{"formula": "Co24Fe5", "sg": "I-43m, No. 217", "xc": "r2SCAN, quasi-harmonic to first order, at constant pressure, with the electrons' part, if any", "r2SCAN isobaric heat capacity at room temperature [J/(mol K)]": 699}
{"formula": "MgGd3O", "sg": "Pm-3m, No. 221", "xc": "r2SCAN, quasi-harmonic to first order, at constant pressure, with the electrons' part, if any", "r2SCAN isobaric heat capacity at room temperature [J/(mol K)]": 122.5}